SnRh3 (Pm-3m); SevenNet-0 (machine-learned potential); min. optical phonon freq. at Γ (imag. as negative): 88.37 cm⁻¹
RbFeSe2 (I-4m2); SevenNet-0 (machine-learned potential) (remark: not the ground state); min. optical phonon freq. at Γ (imag. as negative): 60.85 cm⁻¹
MgLi2TeSe4 (Imma); r²SCAN; DOS effective mass m_d* of the conduction band: 0.40 m0; N_C (300 K): 6.3e+18 per cm³; spacing of the two lowest CBs: 0.57 eV; valence-band hole effective mass: 0.43 m0; hole density-of-states effective mass: 0.81 m0; effective density of states for holes at room temperature: 1.8e+19 per cm³
K3La2ThS6 (C2/m); r2SCAN+rVV10; La-5d N(E_F) per eV per La atom: 0.90; La-4f N(E_F) per eV per La atom: 0.097; Th-6d N(E_F) per eV per Th atom: 1.37; Th-5f N(E_F) per eV per Th atom: 0.35; S-3p N(E_F) per eV per S atom: 0.074
Al2TaTi3C2 (P3m1); r²SCAN; shear modulus: 130 GPa; tensile modulus: 307 GPa; Poisson's ratio: 0.18; density: 6.00 g/cm³; bulk modulus: 162 GPa; elastic anisotropy index Aᵁ: 0.02
P63/m PrBr3(10-11) on P63/mmc MoTe2(0001); r2SCAN+rVV10; interfacial work of separation: 0.177 J m-2; closest atomic contact across the interface: 3.62 Å; interfacial dipole: -0.0341 eV
C16H26N2O7 (P1); r2SCAN+rVV10; bandgap pressure coefficient α_P: 34.5 meV/GPa; calculated band-gap deformation potential dE_g/d ln V: -0.52 eV; calculated hydrostatic deformation potential of the lowest direct gap (dE/d ln V): -0.66 eV; bulk modulus: 15.0 GPa
InS (Pnnm); r²SCAN; vibrational contribution to the free energy at 50 K: 32 meV/atom; vibrational contribution to the free energy at 100 K: 27 meV/atom; vibrational contribution to the free energy at 200 K: 7 meV/atom; vibrational contribution to the free energy at 298 K: -24 meV/atom; vibrational contribution to the free energy at 600 K: -162 meV/atom; vibrational contribution to the free energy at 1000 K: -404 meV/atom
Cu4Er3Si4 (Immm); r²SCAN; distance between nearest silicon atoms: 2.40 Å; distance between the nearest copper and silicon atoms: 2.43 Å; distance between the nearest erbium and silicon atoms: 2.89 Å; distance between the nearest erbium and copper atoms: 2.91 Å
CuCo8 (I4/mmm), (001)-oriented surface, slab thickness = 5.2 Å; r²SCAN; surface energy γ: 2.41 J m-2
GaCd2CuS4 (I-42m), under uniaxial strain of -1% in the [001] direction; PBEsol0; calculated min. direct gap: 2.487 eV
Rh2RuLa4 (C2/m); r²SCAN; average net Bader charge per La atom: 1.13 e; average net Bader charge per Ru atom: -1.52 e; average net Bader charge per Rh atom: -1.49 e